{"formula": "B2 Cr1 O6 Y1", "sg": "R-3", "xc": "r2SCAN+U", "remark": "the magnetic order is undecided", "net magnetic moment per formula unit [μB]": 3.0}
{"formula": "C2 Nb1 Ti3", "sg": "R-3m", "xc": "r2SCAN meta-GGA", "net magnetic moment per formula unit [μB]": 0.00}
{"formula": "Au2 Sn1 Tb2", "sg": "P4/mbm", "xc": "r2SCAN meta-GGA", "remark": "4f moments left out", "net magnetic moment per formula unit [μB]": 0.00}
{"formula": "B6 Co21 Ge2", "sg": "Fm-3m", "xc": "r2SCAN meta-GGA", "net magnetic moment per formula unit [μB]": 24.79}
{"formula": "O6 Pb2 Ru1 Sn1", "sg": "I4/m", "xc": "r2SCAN meta-GGA", "remark": "another spin order may be lower", "net magnetic moment per formula unit [μB]": 2.01}
{"formula": "Ba1 Nb1 O3", "sg": "P6_3/mmc", "xc": "r2SCAN meta-GGA", "net magnetic moment per formula unit [μB]": 0.00}
{"formula": "O6 Sn1 Ti1 Y2", "sg": "Ima2", "xc": "r2SCAN+rVV10", "net magnetic moment per formula unit [μB]": 0.00}
{"formula": "In4 Mg1 Pd1", "sg": "I4/mcm", "xc": "r2SCAN meta-GGA", "net magnetic moment per formula unit [μB]": 0.00}